Simulation summary

DFT-PBEsol gives Al2B3As3Sb2 (No. 44) (external pressure of 8 GPa) (remark: without LO-TO splitting) a top optical phonon of 645 cm⁻¹.

rVV10 gives Sr2TeBr2 (No. 166) (uniaxial [0001] strain of +2.25%) (remark: without LO-TO splitting) a top optical phonon of 157 cm⁻¹.

DFT-HSE06 predicts that Pb4ZnS4Se (R3m) (remark: without LO-TO splitting) has a top optical phonon of 248 cm⁻¹.

DFT-r2SCAN predicts that BaOsF6 (R-3) (remark: has imaginary modes; without LO-TO splitting) has a top optical phonon of 623 cm⁻¹.

CAM-B3LYP predicts that La2TiInO6 (R-3) (remark: without LO-TO splitting) has a top optical phonon of 699 cm⁻¹.

r2SCAN+U+rVV10 gives Cs3Mo2Br9 (P63/mmc) (remark: without LO-TO splitting) a top optical phonon of 248 cm⁻¹.

PET-OMat-S (machine-learned potential) gives MgIrZn2 (No. 119) (remark: without LO-TO splitting) a top optical phonon of 302 cm⁻¹.

DFT-HSE06 gives WPtCd (No. 129) ((001)-plane biaxial strain: +1.5%) (remark: without LO-TO splitting) a top optical phonon of 218 cm⁻¹.